Calculated properties

| compound | space group | method | result | observed |
|---|---|---|---|---|
| Cr2AlC MAX phase | P63/mmc, No. 194 | a learned potential, quasi-harmonic to first order, at constant pressure, on a structure that the potential relaxed and DFT didn't | heat capacity at constant pressure at 300 K by a learned potential 77.6 J/(mol K) | heat capacity = 84 J/(mol K) (ceramic, 298 K) |
| Li4ZnP2 | R3m, No. 160 | PBEsol, quasi-harmonic to first order, at constant pressure, with the electrons' part, if any | heat capacity at constant pressure at 300 K by PBEsol 154.0 J/(mol K) | - |